r2SCAN with HSE06 band edges run on La2AgP2O (C2/m), N dopant on an O site finished: transition level above valence band (0/-1) = 0.01 eV, transition level below conduction band (0/-1) = 0.56 eV
r2SCAN run on glassy O-Y (40 at.% Y, balance O), Nb dopant on an Y site, mean over sites (remark: the same calculation in HSE06 failed its lab check; a learned potential made the glass) finished: transition level above valence band (+2/+1) = 2.97 eV, transition level above valence band (+1/0) = 3.55 eV, transition level above valence band (0/-1) = 3.67 eV, transition level above valence band (+1/-1) = 3.61 eV
DD-RSH-CAM run on Mg2ZnO3 (P-3m1), Li on Zn's site (remark: further charges may be stable) finished: transition level above valence band (+1/-1) = 1.24 eV, transition level below conduction band (+1/-1) = 5.47 eV
HSE06 run on InAlSb2 (R3m), O on Sb's site, site 3a at 0 0 0.62 finished: transition level above valence band (+1/-1) = 0.34 eV, transition level below conduction band (+1/-1) = 0.82 eV
r2SCAN+rVV10 with HSE06 band edges run on ordered Mg0.2Cd0.8S (R3m), vacancy on the S sublattice, site 3a at 0 0 0.15 finished: transition level above valence band (+2/0) = 1.03 eV, transition level below conduction band (+2/0) = 1.36 eV
r2SCAN run on HfZrO4 (Pc), Al on Hf's site next to Ga on Hf's site, an ordered alloy (remark: some electrons of Al_Hf–Ga_Hf(-4) may be the host's own; Al_Hf–Ga_Hf(-4) may not be converged) finished: transition level above valence band (-2/-4) = 4.44 eV
r2SCAN with HSE06 band edges run on SrMg2S3 (P-3m1), Li dopant on a Sr site finished: transition level above valence band (+1/-1) = 0.61 eV, transition level below conduction band (+1/-1) = 2.93 eV
HSE06 run on K2GeSe3 (P-1), H interstitial finished: transition level above valence band (+1/-1) = 1.61 eV, transition level below conduction band (+1/-1) = 1.06 eV
HSE06 run on HgCd2O3 (R-3m), Hg on the Cd site finished: transition level above valence band (+1/0) = 0.25 eV, transition level below conduction band (+1/0) = 1.06 eV
r2SCAN run on glassy O-Ga (40 at.% Ga, balance O), Cd dopant on a Ga site, mean over sites (remark: the same calculation in HSE06 failed its lab check; a learned potential made the glass) finished: transition level above valence band (0/-1) = 0.58 eV
HSE06 run on Bi3InMo2O12 (C2/c), vacancy on the Mo sublattice finished: transition level above valence band (-1/-2) = 1.75 eV, transition level below conduction band (-1/-2) = 2.21 eV, transition level above valence band (-2/-6) = 2.44 eV, transition level below conduction band (-2/-6) = 1.51 eV
DD-RSH-CAM run on YZnPO (R-3m), N dopant on an O site finished: transition level above valence band (0/-1) = 0.02 eV, transition level below conduction band (0/-1) = 2.26 eV
r2SCAN+rVV10 with HSE06 band edges run on spinel CdSc2Se4, Co dopant on a Sc site finished: transition level above valence band (0/-1) = 0.78 eV, transition level below conduction band (0/-1) = 0.57 eV
DD-RSH-CAM run on ordered Hf0.5Ti0.5O2 (P2/c), vacancy on the O sublattice, site 4g at 0.24 0.08 0.59 (remark: further charges may be stable) finished: transition level above valence band (+2/+1) = 3.80 eV, transition level below conduction band (+2/+1) = 1.99 eV, transition level above valence band (+1/0) = 5.26 eV, transition level below conduction band (+1/0) = 0.53 eV
HSE06 run on CdGaAsS (R3m), O dopant on an As site (remark: further charges may be stable) finished: transition level above valence band (+1/-1) = 1.33 eV, transition level below conduction band (+1/-1) = 0.06 eV
r2SCAN+rVV10 with HSE06 band edges run on SrIn2Se4 (Fddd), Li dopant on a Sr site, site 16f at 0.12 0.37 0.12 (remark: further charges may be stable) finished: transition level above valence band (0/-1) = 0.52 eV, transition level below conduction band (0/-1) = 2.03 eV
DD-RSH-CAM run on chalcopyrite MgSnAs2 (I-42d), Sn on the As site finished: transition level above valence band (+1/0) = 0.35 eV, transition level below conduction band (+1/0) = 1.11 eV, transition level above valence band (0/-1) = 1.03 eV, transition level below conduction band (0/-1) = 0.44 eV
DD-RSH-CAM run on Cd2ZnSe3 (Imm2), interstitial H finished: transition level above valence band (+1/-1) = 2.01 eV, transition level below conduction band (+1/-1) = 0.22 eV
r2SCAN with HSE06 band edges run on ordered BeGeAs1.5P0.5 (C2), vacancy on the P sublattice (remark: further charges may be stable) finished: transition level above valence band (0/-1) = 0.69 eV, transition level below conduction band (0/-1) = 0.64 eV
r2SCAN with HSE06 band edges run on Sr2NdTaO6 (P21/c), Ta on Nd's site (remark: 4f levels left out) finished: transition level above valence band (+2/+1) = 4.46 eV, transition level below conduction band (+2/+1) = 0.82 eV
HSE06 run on RbBe2P3O10 (C2/c), Ba dopant on a Rb site finished: transition level above valence band (+1/-1) = 5.56 eV, transition level below conduction band (+1/-1) = 2.04 eV
DD-RSH-CAM run on BaSi6ON8 (Imm2), vacancy on the N sublattice, site 4c at 0.23 0 0.44 finished: transition level above valence band (+1/-1) = 4.38 eV, transition level below conduction band (+1/-1) = 2.34 eV, transition level above valence band (-1/-2) = 5.68 eV, transition level below conduction band (-1/-2) = 1.05 eV, transition level above valence band (-2/-3) = 6.19 eV, transition level below conduction band (-2/-3) = 0.53 eV
HSE06 run on cuprite Cu2O, Mg dopant on a Cu site finished: transition level above valence band (+1/0) = 1.57 eV, transition level below conduction band (+1/0) = 0.46 eV
r2SCAN with HSE06 band edges run on La4Al2O9 (P2_1/c), vacancy on the Al sublattice, site 4e at 0.15 0.19 0.62 finished: transition level above valence band (+3/+2) = 0.99 eV, transition level below conduction band (+3/+2) = 4.73 eV, transition level above valence band (+2/+1) = 1.39 eV, transition level below conduction band (+2/+1) = 4.32 eV, transition level above valence band (+1/0) = 1.67 eV, transition level below conduction band (+1/0) = 4.05 eV
r2SCAN with HSE06 band edges run on Sm(SeO3)Cl (Pnma), Zr on Sm's site (remark: further charges may be stable; 4f levels left out) finished: transition level above valence band (+1/-1) = 3.83 eV, transition level below conduction band (+1/-1) = 2.21 eV
r2SCAN with HSE06 band edges run on LiTaO2 (P6_3/mmc), vacancy on the Ta sublattice finished: transition level above valence band (+1/0) = 0.30 eV, transition level below conduction band (+1/0) = 2.39 eV, transition level above valence band (0/-1) = 0.64 eV, transition level below conduction band (0/-1) = 2.06 eV, transition level above valence band (-1/-2) = 1.12 eV, transition level below conduction band (-1/-2) = 1.58 eV
r2SCAN with HSE06 band edges run on ordered Ge0.3125Si0.6875 (P1), Ga dopant on a Ge site, site 1a at 0.49 0.43 0.69 finished: transition level above valence band (0/-1) = 0.03 eV, transition level below conduction band (0/-1) = 1.05 eV
HSE06 run on orthorhombic BaF2, O dopant on a F site, site 4c at 0.36 0.25 0.43 finished: transition level above valence band (+2/+1) = 1.21 eV, transition level below conduction band (+2/+1) = 7.91 eV, transition level above valence band (+1/0) = 1.80 eV, transition level below conduction band (+1/0) = 7.32 eV, transition level above valence band (0/-1) = 4.22 eV, transition level below conduction band (0/-1) = 4.90 eV
HSE06 run on 4H-SiC, Fe interstitial finished: transition level above valence band (-1/-2) = 2.90 eV, transition level below conduction band (-1/-2) = 0.25 eV
HSE06 run on GaTeF (Pm), Co dopant on a Ga site, site 1b at 0.14 0.5 0.52 finished: transition level above valence band (0/-1) = 0.40 eV, transition level below conduction band (0/-1) = 2.48 eV
HSE06 run on HP2-SiS2 (P2_1/c), F dopant on a S site, site 4e at 0.41 0.14 0.58 finished: transition level above valence band (+1/0) = 1.91 eV, transition level below conduction band (+1/0) = 1.95 eV, transition level above valence band (0/-1) = 2.76 eV, transition level below conduction band (0/-1) = 1.10 eV
r2SCAN with HSE06 band edges run on monoclinic La2Ti2O7, vacancy on the O sublattice, site 2a at 0.4 0.76 0.06 (remark: further charges may be stable) finished: transition level above valence band (+2/+1) = 3.83 eV, transition level below conduction band (+2/+1) = 0.65 eV, transition level above valence band (+1/0) = 4.02 eV, transition level below conduction band (+1/0) = 0.46 eV